* tetragonal Mo3WNb (100) (space group I4mm, No. 107), 9.5 Å thick: r2SCAN+SOC work function 3.95 eV
* Sc4Pd2AgIn (space group R-3m), +0.5% biaxial strain in the (11-20) plane: PET-OMat-S (machine-learned potential) volume 19.9 Å³/atom
* NaNiUS4 (space group P21/m): hybrid DFT (HSE06) calculated band gap 0.00 eV
* Pd5PbSi (space group P4/mmm): DFT (r2SCAN) volume 16.2 Å³/atom